| crystal | symmetry | system | functional | result |
|---|---|---|---|---|
| NiZr4(PO4)6 | Pc, monoclinic | - | r2SCAN+U shifted to the HSE06 gap | refractive index at 589 nm (at 55° from c) 1.69; refractive index at 589 nm (at 20° from a) 1.70; refractive index at 589 nm (along b) 1.70 |
| Rb2Pu3ZrO12 | R-3 | - | r2SCAN+U | calculated least direct gap 1.41 eV; calculated band gap with spin-orbit coupling 1.24 eV |
| Cs2TeCl4I2 | I4/mmm, tetragonal | pressurized to 4.5 GPa | DD-RSH-CAM | calculated smallest direct gap 2.682 eV |
| TlGaO2 | Ima2, orthorhombic | - | r2SCAN | energy of formation -1.57 eV per atom |